| compound | space group | method | unit-cell volume [Å³] | number of formula units Z |
|---|---|---|---|---|
| NaGe (sodium germanide) | C2/c | r²SCAN | 788.5 | 16 |